DFT results

## rhombohedral RbDyO2 (space group R-3m, No. 166), substitutional magnesium impurity at the dysprosium site (Mg_Dy)
r2SCAN with HSE06 band edges results
remark: 4f levels left out
E(0/-1) - E_VBM: 1.18 eV
E_CBM - E(0/-1): 3.89 eV

## monoclinic La2ScAlO6 (space group P21/c, No. 14), substitutional silicon impurity at the aluminum site (Si_Al)
r2SCAN with HSE06 band edges results
remark: further charges may be stable
E(+1/0) - E_VBM: 5.03 eV
E_CBM - E(+1/0): 0.88 eV

## rhombohedral ordered Hf0.75Zr0.25S2 (space group R-3m, No. 166), native hafnium interstitial (Hf_i)
r2SCAN+rVV10 with HSE06 band edges results
remark: further charges may be stable
E(+3/+2) - E_VBM: 1.19 eV
E_CBM - E(+3/+2): 0.51 eV
E(+2/+1) - E_VBM: 1.37 eV
E_CBM - E(+2/+1): 0.33 eV

## rhombohedral La2GeI2 (space group R-3m, No. 166), substitutional vanadium impurity at the lanthanum site
r2SCAN+rVV10 with HSE06 band edges results
remark: further charges may be stable
E(+2/+1) - E_VBM: 0.19 eV
E_CBM - E(+2/+1): 0.51 eV
E(+1/0) - E_VBM: 0.36 eV
E_CBM - E(+1/0): 0.34 eV
E(0/-1) - E_VBM: 0.45 eV
E_CBM - E(0/-1): 0.25 eV

## hexagonal ordered W0.875Mo0.125Se2 (space group P-6m2, No. 187), substitutional niobium impurity at the tungsten site (Nb_W), site 3k at 0.83 0.17 0.5
r2SCAN+rVV10 with HSE06 band edges results
E(0/-1) - E_VBM: 0.09 eV
E_CBM - E(0/-1): 1.39 eV

## zinc-blende GaP (space group F-43m, No. 216), substitutional oxygen impurity at the phosphorus site next to the hydrogen interstitial (O_P–H_i)
HSE06 results
remark: at or just beyond a band edge in HSE06
E(0/-2) - E_VBM: 2.24 eV
E_CBM - E(0/-2): 0.00 eV

## orthorhombic MgSO4 (space group Cmcm, No. 63), substitutional fluorine impurity at the oxygen site (F_O), site 8f at 0 0.25 0.06
HSE06 results
E(+1/-1) - E_VBM: 3.74 eV
E_CBM - E(+1/-1): 4.05 eV

## monoclinic Bi2WO4(TeO3)2 (space group C2/c, No. 15), substitutional erbium impurity at the bismuth site (Er_Bi)
r2SCAN+rVV10 with HSE06 band edges results
remark: 4f levels left out
E(+1/0) - E_VBM: 0.32 eV
E_CBM - E(+1/0): 3.59 eV

## ZnIn2SnP4 (space group I-42m), In on Zn's site
r2SCAN with HSE06 band edges results
E(+1/0) - E_VBM: 1.45 eV
E_CBM - E(+1/0): 0.01 eV

## α-quartz SiO2 (space group P3221), Mg on Si's site next to interstitial F
PBE0 results
remark: Mg_Si–F_i(+1) can rearrange into a lower defect; the host may rearrange around Mg_Si–F_i(+1); Mg_Si–F_i(0) can rearrange into a lower defect; Mg_Si–F_i can rearrange into a lower defect
E(+1/0) - E_VBM: 1.73 eV

## anatase (TiO2), substitutional yttrium impurity at the titanium site (Y_Ti)
HSE06 results
E(0/-1) - E_VBM: 0.94 eV
E_CBM - E(0/-1): 2.70 eV

## monoclinic Ca2Ta2O7 (space group C2/m, No. 12), tantalum-on-calcium antisite (Ta_Ca)
DD-RSH-CAM results
remark: further charges may be stable
E(+3/+2) - E_VBM: 4.92 eV
E_CBM - E(+3/+2): 3.46 eV
E(+2/0) - E_VBM: 6.59 eV
E_CBM - E(+2/0): 1.79 eV
E(0/-1) - E_VBM: 6.90 eV
E_CBM - E(0/-1): 1.47 eV

## rhombohedral RbPt2S3 (space group R-3m, No. 166), substitutional fluorine impurity at the sulfur site (F_S)
r2SCAN with HSE06 band edges results
E(+1/0) - E_VBM: 1.05 eV
E_CBM - E(+1/0): 1.12 eV
E(0/-1) - E_VBM: 1.67 eV
E_CBM - E(0/-1): 0.50 eV

## monoclinic IrV3O9 (space group C2/c, No. 15), native vanadium interstitial
HSE06 results
E(+2/+1) - E_VBM: 0.30 eV
E_CBM - E(+2/+1): 1.37 eV

## trigonal Li3SmSb2 (space group P-3m1, No. 164), substitutional carbon impurity at the antimony site (C_Sb)
r2SCAN with HSE06 band edges results
remark: 4f levels left out
E(0/-1) - E_VBM: 0.00 eV
E_CBM - E(0/-1): 0.07 eV

## post-aragonite BaCO3, copper interstitial (Cu_i)
r2SCAN with HSE06 band edges results
remark: further charges may be stable
E(+2/+1) - E_VBM: 1.09 eV
E_CBM - E(+2/+1): 5.38 eV
E(+1/-1) - E_VBM: 4.41 eV
E_CBM - E(+1/-1): 2.06 eV

## hexagonal CsCdBr3, substitutional oxygen impurity at the bromine site (O_Br)
HSE06 results
E(+1/0) - E_VBM: 1.66 eV
E_CBM - E(+1/0): 2.46 eV
E(0/-1) - E_VBM: 2.00 eV
E_CBM - E(0/-1): 2.12 eV

## orthorhombic LiB13C2 (space group Imma, No. 74), hydrogen interstitial (H_i)
r2SCAN with HSE06 band edges results
E(+1/-1) - E_VBM: 1.33 eV
E_CBM - E(+1/-1): 2.06 eV

## chalcopyrite ZnSiAs2 (space group I-42d), Li on Zn's site
DD-RSH-CAM results
E(0/-1) - E_VBM: 0.03 eV
E_CBM - E(0/-1): 1.74 eV

## monoclinic Mg5ZnO6 (space group C2/m, No. 12), substitutional lithium impurity at the zinc site (Li_Zn)
DD-RSH-CAM results
remark: further charges may be stable
E(0/-1) - E_VBM: 1.49 eV
E_CBM - E(0/-1): 5.95 eV

## tetragonal AgCuInGaTe4 (space group I-4, No. 82), substitutional fluorine impurity at the tellurium site (F_Te)
r2SCAN+rVV10 with HSE06 band edges results
E(+1/-1) - E_VBM: 0.52 eV
E_CBM - E(+1/-1): 0.59 eV

## monoclinic SrGa2O4 (space group P21, No. 4), gallium vacancy (V_Ga), site 2a at 0.29 0.33 0.81
r2SCAN with HSE06 band edges results
E(0/-1) - E_VBM: 1.82 eV
E_CBM - E(0/-1): 2.99 eV
E(-1/-2) - E_VBM: 3.02 eV
E_CBM - E(-1/-2): 1.79 eV
E(-2/-3) - E_VBM: 3.02 eV
E_CBM - E(-2/-3): 1.79 eV

## monoclinic Ga2Te3 (space group Cc, No. 9), substitutional antimony impurity at the tellurium site (Sb_Te), site 4a at 0.17 0.08 0.39
HSE06 results
E(0/-1) - E_VBM: 0.03 eV
E_CBM - E(0/-1): 1.32 eV

## monoclinic Ag2CO3, native silver interstitial (Ag_i)
r2SCAN with HSE06 band edges results
remark: further charges may be stable
E(+1/-1) - E_VBM: 1.43 eV
E_CBM - E(+1/-1): 0.45 eV